Calculated properties

Ta7Mo2In in Cmcm, #63 by r²SCAN+rVV10 → total spin moment per formula unit 0.00 μB
Ag2NiV3O8 in R-3m, #166 by PBE+U (remark: another spin order may be lower) → total spin moment per formula unit 5.00 μB
TeOF2 in P2_1, #4 by r²SCAN+rVV10 → total spin moment per formula unit 0.00 μB
KOsO3 in R-3 by r²SCAN → total spin moment per formula unit 3.0 μB
SrGe3S4 in Pm, #6 by r²SCAN+rVV10 → total spin moment per formula unit 0.00 μB
CuIn3As2Se2 in Cmm2 by r²SCAN+rVV10 → total spin moment per formula unit 0.00 μB
CoRhPd2 in P-6m2, #187 by r²SCAN → total spin moment per formula unit 3.9 μB
LiLuMo3O8 in P6_3mc, #186 by r²SCAN+U → total spin moment per formula unit 0.00 μB
MgHgSn2P2 in P-3m1, #164 by r²SCAN+rVV10 → total spin moment per formula unit 0.00 μB
FeIr3 in Fmmm, #69 by LDA (remark: another spin order may be lower) → total spin moment per formula unit 1.62 μB
lithium aluminum telluride in P-4m2, #115 by r²SCAN+rVV10 → total spin moment per formula unit 0.00 μB
VPt2Se6 in C2/m, #12 by HSE06 (remark: another spin order may be lower) → total spin moment per formula unit 1.74 μB
Mn2InSb in P-6m2, #187 by PBE (remark: another spin order may be lower) → total spin moment per formula unit 4.48 μB
RbRhH3 in Pm-3m, #221 by r²SCAN → total spin moment per formula unit 0.00 μB
Tl4(OCN)Cl3 in Cm, #8 by r²SCAN → total spin moment per formula unit 0.00 μB
Ti4TaS5 in P-6m2 by PBEsol → total spin moment per formula unit 0.00 μB
Li3Pt(OH)S2 in Immm, #71 by r²SCAN → total spin moment per formula unit 0.00 μB
Sc4ZrTi3Co8 in Pm-3m, #221 by r²SCAN (remark: doubtful; another spin order may be lower) → total spin moment per formula unit 4.29 μB
SrV(AsO4)2 in C2/m, #12 by r²SCAN+U → total spin moment per formula unit 0.00 μB
Y2TcH5 in I4mm by r²SCAN → total spin moment per formula unit 0.00 μB
CoTi6N4 in Cmcm by r²SCAN+rVV10 (remark: the magnetic order is undecided) → total spin moment per formula unit 0.57 μB
YCuMnTe3 in Cmcm, #63 by r²SCAN+rVV10 (remark: other calculations of this phase find no net moment) → total spin moment per formula unit 4.97 μB
Ti4MnSe8 in R-3m, #166 by vdW-DF-cx (remark: other calculations of this phase find no net moment) → total spin moment per formula unit 4.66 μB
cadmium(II) sulfide in P4/nmm, #129 by r²SCAN+rVV10 → total spin moment per formula unit 0.00 μB